Computed values

LaYS3 (space group Pnma) was studied in r2SCAN+rVV10, where its La RMS displacement per axis at 298 K equals 0.109 Å, its Y RMS displacement per axis at 298 K equals 0.091 Å and its S RMS displacement per axis at 298 K equals 0.111 Å.

Rb2LiTlCl6 (space group Fm-3m) was studied in GGA-PBEsol, where its softest optical mode frequency at q = 0 (negative if unstable) equals -42.48 1/cm, its mean electronic dielectric constant ε$_{∞}$ equals 3.394, its directionally averaged long-wavelength refractive index equals 1.842 and its birefringence (n$_{e}$ − n$_{o}$) equals 0.000.

sodium tetratitanate (Na$_{2}$Ti$_{4}$O$_{9}$) (space group C2/m) (double counting: following, bands: pbesol, kelvin: 600) was studied in PBEsol+DMFT at 600 K with no U on the anions, paramagnetic, where its largest long-lived local moment along one axis in paramagnetic DMFT equals 0.04 μB and its largest instantaneous local magnetic moment along one axis from DMFT equals 1.31 μB.

Within r2SCAN+rVV10, Co$_{2}$PdTe$_{6}$ (space group P$\bar{3}$1m) is found to have a N(E$_{F}$) with SOC of 0.44 per eV per atom.

Within HSE06 with spin–orbit coupling, holes in AgAsO3 (space group C2/m) is found to have a thermoelectric power at 600 K and a carrier density of 1e+18 cm⁻³ of 695 μV/K, a thermoelectric power at 600 K and a carrier density of 1e+19 cm⁻³ of 497 μV/K, a thermoelectric power at 600 K and a carrier density of 1e+20 cm⁻³ of 300 μV/K and a thermoelectric power at 600 K and a carrier density of 1e+21 cm⁻³ of 116 μV/K.

CuMnPt$_{12}$Ta$_{2}$ (space group I4/mmm) (under biaxial strain of +1% in the (001) plane) was studied in PET-OMat-S (machine-learned potential), where its cell volume per atom equals 15.6 Å^3/atom.

Within r2SCAN with HSE06 band edges, interstitial oxygen (O$_{\mathrm{i}}$) in BCaGaO$_{4}$ (space group Ccc2) is found to have a no-phonon line energy for hole trapping by the defect in charge state -1 of 2.97 eV and a relaxation energy E$_{rel}$ (hole capture, initial charge -1) of 2.25 eV.

Within r²SCAN, AsCdPd$_{5}$ (space group P4/mmm) is found to have an elastic stiffness C11 of 204 GPa, an elastic stiffness C12 of 139 GPa, an elastic stiffness C13 of 123 GPa, an elastic stiffness C33 of 210 GPa, an elastic stiffness C44 of 57.6 GPa and an elastic stiffness C66 of 74.6 GPa.